Computed values

compound; symmetry; case; functional; remark; result
rhombohedral thallium strontium bromide Tl4SrBr6; R-3c, no. 167; -; r²SCAN+rVV10; -; "electric field gradient (EFG) V_zz at strontium nuclei -0.057 ×10²¹ V/m²; quadrupole asymmetry parameter for strontium 0.00; magnitude of the Sr quadrupole coupling constant 0.418 MHz; highest nuclear quadrupole resonance frequency of strontium 0.070 MHz; electric field gradient (EFG) V_zz at bromine nuclei 3.01 ×10²¹ V/m²; quadrupole asymmetry parameter for bromine 0.73"
Ruddlesden-Popper SnSr2O4; I4/mmm, no. 139; mobile holes (h⁺); r²SCAN + SOC; -; "(PF/τ)_max (300 K) 14 ×10¹⁰ W/(m K² s); (PF/τ)_max (600 K) 23 ×10¹⁰ W/(m K² s); (PF/τ)_max (900 K) 28 ×10¹⁰ W/(m K² s)"
monoclinic Ti6CSe2; C2/m, no. 12; -; DFT-r2SCAN; -; "ρ_calc 5.69 g cm⁻³; energy relative to competing phases 13 meV/atom; E_coh per atom 5.40 eV/atom; density of states at the Fermi energy 0.65 per eV per atom"
beta-NaFeO2-type GaLiS2; -; -; DFT-r2SCAN; -; "electron Fröhlich coupling constant 0.897; polaron binding energy for electrons 44 meV; m*_pol (electron) 0.48 m_0; hole Fröhlich coupling constant 1.48; hole polaron stabilization energy 74 meV; m* (hole polaron) 1.4 m_0"
LaAl2C2; P-3m1; -; DFT-r2SCAN; -; "mean Bader effective charge Q_B of La 1.29 e; mean Bader effective charge Q_B of Al 2.27 e; mean Bader effective charge Q_B of C -2.92 e"
monoclinic LiSbS2; C2/c, no. 15; -; DFT-r2SCAN; -; K_0 31 GPa
monoclinic intermetallic W2Pt4Ni3; C2/m, no. 12; -2.4% uniaxial strain along [100]; PET-OMat-S (machine-learned potential); -; mean atomic volume 13.9 Å^3/atom
antiperovskite InNi3N; -; electrons in the conduction band; HSE06 + SOC; -; "900 K Seebeck coefficient when doped to 1e+18 carriers per cubic centimeter 20 uV/K; 900 K Seebeck coefficient when doped to 1e+19 carriers per cubic centimeter 20 uV/K; 900 K Seebeck coefficient when doped to 1e+20 carriers per cubic centimeter 20 uV/K; 900 K Seebeck coefficient when doped to 1e+21 carriers per cubic centimeter 17 uV/K"
CH3NH3SnBr3; Pm; -; r²SCAN+rVV10; -; "in-plane conduction-band effective mass 0.29 m_0; electron DOS mass m_de 0.56 m_0; N_C (300 K) 1.1e+19 per cm³; energy separation to the next conduction band 0.02 eV; hole effective mass 0.12 m_0; in-plane effective mass of holes 0.11 m_0"
monoclinic Ni2Rb2PoO6; C2/m, no. 12; -; r²SCAN+U; -; "number of 4p electrons per rubidium atom in filled states 5.9; barycentre of the filled part of the Rb 4p band referenced to the valence band edge E_v -10.04 eV; number of 3d electrons per nickel atom in filled states 8.2; barycentre of the filled part of the Ni 3d band referenced to the valence band edge E_v -2.45 eV; number of 6p electrons per polonium atom in filled states 1.4; barycentre of the filled part of the Po 6p band referenced to the valence band edge E_v -4.84 eV"
tetragonal intermetallic Ta2Sn; I4/mmm, no. 139; -; DFT-HSE06; without LO-TO splitting; highest-frequency Γ mode without LO–TO splitting 200 cm⁻¹
Nb5GaSi2; I4/mcm; -; DFT-r2SCAN; -; "intensity reflection coefficient at 450 nm 50 %; intensity reflection coefficient at 550 nm 50 %; intensity reflection coefficient at 633 nm 52 %; intensity reflection coefficient at 650 nm 53 %"
monoclinic potassium sodium titanium oxide KNaTiO3; C2/c, no. 15; -; DFT-r2SCAN; -; "magnitude of the Na quadrupole coupling constant 1.54 MHz; highest nuclear quadrupole resonance frequency of sodium 0.856 MHz; electric field gradient (EFG) V_zz at titanium nuclei 1.72 ×10²¹ V/m²; quadrupole asymmetry parameter for titanium 0.05; magnitude of the Ti quadrupole coupling constant 10.3 MHz; highest nuclear quadrupole resonance frequency of titanium 2.20 MHz"
tetragonal intermetallic Ag2AuAl; P4/nmm, no. 129; -; DFT-r2SCAN; -; "Ag-4d N(E_F) per eV per Ag atom 0.045; Au-5d N(E_F) per eV per Au atom 0.083; Al-3p N(E_F) per eV per Al atom 0.31"
tetragonal intermetallic Ir5Pt; P4/mmm, no. 123; -; DFT-r2SCAN; -; "real part of the dielectric function at 633 nm -25; dielectric loss factor ε″ at 633 nm wavelength 34"
BaAuSn; P63/mmc; +1.5% biaxial strain in the (11-20) plane; PBEsol+D3(BJ); -; near-Fermi-level density of states (DOS, window half-width ≈ 0.2 eV) 0.970 states/eV per atom
kagome CoSn (0001)/tetragonal SmSF (001); -; -; r²SCAN+rVV10; -; "smallest cross-interface atomic separation 2.12 Å; interface dipole -0.30 eV"
orthorhombic potassium titanium tantalum oxide KTiTaO5; Pnma, no. 62; -; DFT-r2SCAN; -; heat of formation -3.06 eV/atom
tetragonal bismuth zinc oxide Bi2ZnO6; P42/mnm, no. 136; -; DFT-r2SCAN; -; "Im ε_inter at ħω = 0.5 eV 0.44; Im ε_inter at ħω = 0.75 eV 1.4; Im ε_inter at ħω = 1 eV 2.4; Im ε_inter at ħω = 1.25 eV 2.6; Im ε_inter at ħω = 1.5 eV 2.6; Im ε_inter at ħω = 2 eV 2.9"
monoclinic Sc4La2P2S; Cm, no. 8; -; MACE-MPA-0 (machine-learned potential); -; "G_H 30.15 GPa; E_VRH 76.66 GPa; Poisson's ratio (Hill) 0.271; aggregate compressional wave velocity V_P 4.668 km/s; polycrystalline shear wave velocity 2.616 km/s; θ_D from the mean sound velocity 304.4 K"
tetragonal calcium hafnium rhodium silicide Ca2HfRh5Si2; P4/mbm, no. 127; -; DFT-r2SCAN; -; "absorption cross section per unit volume of a small sphere in water from 400 to 700 nm 20 μm²/μm³; absorption cross section per unit volume of a small sphere in water from 700 to 1350 nm 6.7 μm²/μm³"
rhombohedral NbRb3PoSe3; R3m, no. 160; -; r²SCAN+rVV10; -; "E_hull 52 meV/atom; E_coh per atom 3.63 eV/atom; ρ_calc 4.43 g cm⁻³; formation energy with SOC -1.133 eV/atom"
orthorhombic barium platinum germanide Ba2Pt3Ge5; Ibam, no. 72; -; DFT-r2SCAN; -; "ρ_calc 9.59 g cm⁻³; energy relative to competing phases 34 meV/atom; E_coh per atom 4.78 eV/atom; density of states at the Fermi energy 0.36 per eV per atom"
cubic Ta; Im-3m, no. 229; substitutional Na dopant (Na_Ta), 1 in 32; DFT-r2SCAN; -; substitutional energy 3.59 eV